formula & space group & case & method & remark & result \\
\hline
CaN2Ti & Pmmn, #59 & hole-type charge carriers & r2SCAN+SOC & The undoped crystal's own electrons and holes change the coefficient by 10 μV/K or more up to 10¹⁸ per cm³ at 900 K, and the second set's often at heavier doping and lower temperature too. Those values hang on the gap, and on giving electrons and holes the same relaxation time. r2SCAN usually makes a gap too narrow. HSE06 gives these bands a gap of 1.84 eV & maximum S²σ/τ at 300 K for abs(S) ≥ 100 μV/K 9.1 ×10¹⁰ W/(m K² s) \\
AlIn2N3 & Cmc21, #36 & hole-type charge carriers & HSE06+SOC & - & maximum PF/τ at 300 K 16 ×10¹⁰ W/(m K² s); maximum PF/τ at 600 K 43 ×10¹⁰ W/(m K² s); maximum PF/τ at 900 K 61 ×10¹⁰ W/(m K² s) \\
BaIn2S2Se2 & Cccm, #66 & mobile electrons & HSE06+SOC & - & maximum PF/τ at 300 K 9.0 ×10¹⁰ W/(m K² s); maximum PF/τ at 600 K 22 ×10¹⁰ W/(m K² s) \\
Ag3As2InO8 & C2/m, #12 & mobile electrons & r2SCAN+SOC & The undoped crystal's own electrons and holes change the coefficient by 10 μV/K or more up to 10¹⁸ per cm³ at 900 K, and the second set's often at heavier doping and lower temperature too. Those values hang on the gap, and on giving electrons and holes the same relaxation time. r2SCAN usually makes a gap too narrow. HSE06 gives these bands a gap of 2.00 eV & maximum PF/τ at 300 K 2.3 ×10¹⁰ W/(m K² s); maximum PF/τ at 600 K 6.4 ×10¹⁰ W/(m K² s); maximum PF/τ at 900 K 12 ×10¹⁰ W/(m K² s) \\
Ba2O5Se & I4mm, #107 & mobile electrons & HSE06+SOC & - & maximum PF/τ at 300 K 3.3 ×10¹⁰ W/(m K² s); maximum PF/τ at 600 K 9.1 ×10¹⁰ W/(m K² s); maximum PF/τ at 900 K 16 ×10¹⁰ W/(m K² s) \\
Au3O6Sc & P-1, #2 & hole-type charge carriers & HSE06+SOC & - & maximum PF/τ at 300 K 9.4 ×10¹⁰ W/(m K² s); maximum PF/τ at 600 K 25 ×10¹⁰ W/(m K² s); maximum PF/τ at 900 K 33 ×10¹⁰ W/(m K² s) \\
tetragonal F6KSb & P42/mcm, #132 & mobile electrons & r2SCAN+SOC & - & maximum PF/τ at 300 K 3.8 ×10¹⁰ W/(m K² s); maximum PF/τ at 600 K 10 ×10¹⁰ W/(m K² s); maximum PF/τ at 900 K 17 ×10¹⁰ W/(m K² s) \\
KOH & P21/c & holes & r2SCAN+SOC & - & maximum PF/τ at 300 K 11 ×10¹⁰ W/(m K² s); maximum PF/τ at 600 K 17 ×10¹⁰ W/(m K² s); maximum PF/τ at 900 K 19 ×10¹⁰ W/(m K² s) \\
AgAlSSe & I212121, #24 & hole-type charge carriers & HSE06+SOC & - & maximum PF/τ at 300 K 26 ×10¹⁰ W/(m K² s); maximum PF/τ at 600 K 36 ×10¹⁰ W/(m K² s); maximum PF/τ at 900 K 40 ×10¹⁰ W/(m K² s) \\
stannite Cu2Se4SnZn & - & hole-type charge carriers & r2SCAN+SOC & The undoped crystal's own electrons and holes change the coefficient by 10 μV/K or more up to 10¹⁹ per cm³ at 300 K, up to 10²⁰ at 600 K and up to 10²⁰ at 900 K, and the second set's often at heavier doping and lower temperature too. Those values, of which some even have their sign reversed, hang on the gap, and on giving electrons and holes the same relaxation time. r2SCAN usually makes a gap too narrow. HSE06 gives these bands a gap of 0.57 eV & maximum S²σ/τ at 300 K for abs(S) ≥ 100 μV/K 12 ×10¹⁰ W/(m K² s) \\
BaNb2O11P2 & R-3m, #166 & mobile electrons & HSE06+SOC & - & maximum PF/τ at 300 K 31 ×10¹⁰ W/(m K² s); maximum PF/τ at 600 K 63 ×10¹⁰ W/(m K² s); maximum PF/τ at 900 K 85 ×10¹⁰ W/(m K² s) \\
GaLa5Se8 & I-4, #82 & mobile electrons & r2SCAN+SOC & - & maximum PF/τ at 300 K 5.5 ×10¹⁰ W/(m K² s); maximum PF/τ at 600 K 17 ×10¹⁰ W/(m K² s); maximum PF/τ at 900 K 26 ×10¹⁰ W/(m K² s) \\
Zr2TiSnO8 & P2 & electrons & r2SCAN+SOC & - & maximum PF/τ at 300 K 18 ×10¹⁰ W/(m K² s); maximum PF/τ at 600 K 30 ×10¹⁰ W/(m K² s); maximum PF/τ at 900 K 34 ×10¹⁰ W/(m K² s) \\
SrHBr & P4/nmm & electrons & r2SCAN+SOC & - & maximum S²σ/τ at 300 K for abs(S) ≥ 100 μV/K 3.2 ×10¹⁰ W/(m K² s); maximum S²σ/τ at 600 K for abs(S) ≥ 100 μV/K 9.1 ×10¹⁰ W/(m K² s); maximum S²σ/τ at 900 K for abs(S) ≥ 100 μV/K 24 ×10¹⁰ W/(m K² s) \\
Bi2CaO6Sn & R3, #146 & mobile electrons & r2SCAN+SOC & - & maximum PF/τ at 300 K 11 ×10¹⁰ W/(m K² s); maximum PF/τ at 600 K 19 ×10¹⁰ W/(m K² s); maximum PF/τ at 900 K 23 ×10¹⁰ W/(m K² s) \\
Se3SiTl2 & P-1, #2 & hole-type charge carriers & HSE06+SOC & - & maximum S²σ/τ at 300 K for abs(S) ≥ 100 μV/K 10 ×10¹⁰ W/(m K² s) \\